Q: What does r²SCAN give for Fe6Co5Ir [Immm]?
A: The N(EF) including spin-orbit coupling is 0.41 per eV per atom and the SOC-corrected cohesive energy is 4.97 eV atom⁻¹.

Q: What does r²SCAN give for Zr₃IrAu₂Al₃ [P6̄2m]?
A: The N(EF) including spin-orbit coupling is 0.49 per eV per atom.

Q: What does r2SCAN+U give for AcCrOsO₆ [P312]?
A: The N(EF) including spin-orbit coupling is 0.07 per eV per atom.

Q: What does r²SCAN give for Fe4Ni5Pt3 [P-1]?
A: The N(EF) including spin-orbit coupling is 0.75 per eV per atom and the SOC-corrected cohesive energy is 4.88 eV atom⁻¹.

Q: What does r²SCAN give for HfNbRh₆ [P4/mmm]?
A: The N(EF) including spin-orbit coupling is 0.56 per eV per atom and the SOC-corrected cohesive energy is 6.18 eV atom⁻¹.

Q: What does r²SCAN give for U₂Rh₂In [P4/mbm]?
A: The N(EF) including spin-orbit coupling is 1.09 per eV per atom.

Task: estimate the r²SCAN result for Ta₃W₃B₄ [Amm2].
Answer: N(EF) including spin-orbit coupling 0.32 per eV per atom and SOC-corrected cohesive energy 7.63 eV atom⁻¹

Q: What does r²SCAN give for Nb₁₂RuAu₃ [Pmmm]?
A: The N(EF) including spin-orbit coupling is 1.11 per eV per atom.